compound & space group & case & functional & remark & result \\
\hline
I-42d AgGaSe2 (101)/I-42d ZnSnAs2 (101) junction & - & - & r2SCAN+rVV10 with dielectric-dependent hybrid r2SCAN band edges & this method missed its lab check & barrier height for holes going from AgGaSe2 to ZnSnAs2 -1.17 eV; barrier height for electrons going from ZnSnAs2 to AgGaSe2 -0.19 eV \\
Ca2AgBiS4 & Fmm2, no. 42 & Li(Ca), growth conditions most conducive to defect formation & r2SCAN with HSE06 band edges & further charges may be stable & energy of formation for net charge 0 with the electron chemical potential at the VBM 0.31 eV; energy of formation for net charge -1 with the electron chemical potential at the VBM 0.51 eV \\